ordered WS0.5Se1.5 (space group P-6m2) by PBE+D3(BJ) => unit cell volume 230.2 Å³, number of atoms in the cell 12
WRe3O (space group P-3m1) by r2SCAN => unit cell volume (Z = 2) 140.5 Å³
EuLaBa10 (space group I4/mmm) by MACE-MPA-0 (machine-learned potential) => unit cell volume 1386 Å³, number of formula units Z 2
ScLi (space group P4/mmm) by LDA => unit cell volume (Z = 1) 40.41 Å³
NiB (space group Pnma) by r2SCAN => unit cell volume (Z = 4) 63.36 Å³
Ni9Ga (space group P-1) by PBE => unit cell volume 111.2 Å³, number of atoms in the cell 10
ZnFeZr2 (space group P4/mmm) by PBEsol => unit cell volume 66.71 Å³, number of formula units Z 1
SnMg2O4 (space group C2/m) by r2SCAN => unit cell volume 159.9 Å³, number of formula units Z 2, volume per atom 11.42 Å³
Ga2ZnON2 (space group Cmc21) by HSE06 => unit cell volume (Z = 4) 278.4 Å³
Ni2F5 (space group Cmmm) by r2SCAN+U => unit cell volume (Z = 2) 179.2 Å³
HfZrN2 (space group R3m) by rVV10 => unit cell volume (hexagonal axes, 12 atoms) 184.1 Å³
PdPtSi (space group F-43m) by PBEsol => unit cell volume (12 atoms) 181.8 Å³
Ru2MgGe2 (space group I4/mmm) by LAK => unit cell volume 176.1 Å³, number of atoms in the cell 10
PbSi2Ge (space group Cm) by PBEsol => unit cell volume (Z = 4) 399.7 Å³, volume per atom 24.98 Å³
Sc2InN3 (space group P4/mmm) by r2SCAN => unit cell volume 141.9 Å³, number of atoms in the cell 12
InGeP (space group P3m1) by r2SCAN => unit cell volume 148.9 Å³, number of formula units Z 2